DFT results

We ran r2SCAN meta-GGA on Al4 Cu8 Er1 [I4/mmm, No. 139] and found that its volume of the unit cell (26 atoms) is 355.2 Å³. When WTiSi2 [P4mm] is calculated with LAK, the volume of the unit cell is 58.38 Å³ and the number of atoms in the cell is 4. We ran r2SCAN meta-GGA on Sr2NiPtO6 [C2/m] and found that its volume of the unit cell is 242.0 Å³, its number of atoms in the cell is 20 and its volume per atom is 12.10 Å³. We ran r2SCAN+D3(BJ) on SnPtS2SeTe [Cm] and found that its volume of the unit cell is 280.5 Å³, its number of formula units Z is 2 and its volume per atom is 23.38 Å³. We ran r2SCAN meta-GGA on 6H-SiC [P6$_{3}$mc, No. 186] and found that its volume of the unit cell is 123.9 Å³ and its number of formula units Z is 6. When S2 Zr1 [P6$_{3}$mc, No. 186] is calculated with rev-vdW-DF2, the volume of the unit cell is 136.9 Å³ and the number of atoms in the cell is 6. We ran HSE06 hybrid DFT on Al4 In2 P3 Sb3 [P3m1, No. 156] and found that its volume of the unit cell (Z = 1) is 317.0 Å³. When Fe2 Mn1 N1 Ti3 [F$\bar{4}$3m, No. 216] is calculated with r2SCAN meta-GGA, the volume of the unit cell is 1404 Å³ and the number of atoms in the cell is 112. When B1 In1 S3 [R$\bar{3}$c, No. 167] is calculated with r2SCAN meta-GGA, the volume of the unit cell (hexagonal axes) is 591.3 Å³ and the number of formula units Z is 6. We ran r2SCAN meta-GGA on C6 Hf2 Mo2 Sc1 V1 [R$\bar{3}$m, No. 166] and found that its volume of the unit cell (hexagonal axes, Z = 3) is 395.6 Å³. We ran DFT (PBEsol) on S4 Ta1 [P4/mcc, No. 124] and found that its volume of the unit cell is 182.8 Å³ and its number of atoms in the cell is 10. We ran r2SCAN+U on Ca3Mn2AmO8 [P4mm] and found that its volume of the unit cell (Z = 1) is 169.4 Å³ and its volume per atom is 12.10 Å³.